DFT results

Q: What does PBE0 give for B on Al's site next to interstitial N in wurtzite AlN (P63mc) (remark: the host may rearrange around B_Al–N_i(-3); B_Al–N_i(-3) may not be converged)?
A: The ε(3−/−) − E_v is 5.49 eV.

Q: What does r2SCAN+SOC give for ordered Sn0.5Ge0.5Te (R3m) (remark: The undoped crystal's own electrons and holes change the coefficient by 10 μV/K or more up to 10¹⁹ per cm³ at 300 K, up to 10²⁰ at 600 K and up to 10²⁰ at 900 K, and the second set's often at heavier doping and lower temperature too. Those values, of which some even have their sign reversed, hang on the overlap, and on giving electrons and holes the same relaxation time. r2SCAN can close a real gap. HSE06 gives these bands a gap of 0.05 eV)?
A: The thermopower S (undoped, a direction, 300 K) is -20 uV/K, the thermopower S (undoped, a direction, 600 K) is -45 uV/K, the thermopower S (undoped, a direction, 900 K) is -54 uV/K, the thermoelectric power of the undoped crystal parallel to the c axis at 300 K is -146 uV/K, the thermoelectric power of the undoped crystal parallel to the c axis at 600 K is -182 uV/K and the thermoelectric power of the undoped crystal parallel to the c axis at 900 K is -183 uV/K.

Task: estimate the r²SCAN result for C14 ZrAl2 (P63/mmc).
Answer: pressure coefficient of the highest-frequency mode 5.9 cm-1/GPa, mode Grüneisen parameter γ of the highest optical phonon 1.49, min. Grüneisen γ (modes ≥ 50 cm-1) 1.19 and K_0 121 GPa

Q: What does r²SCAN give for the (100) surface of LuNi4Cd (F-43m) (ending in half a plane of Cd over 2 Ni)?
A: The workfunction is 4.38 eV.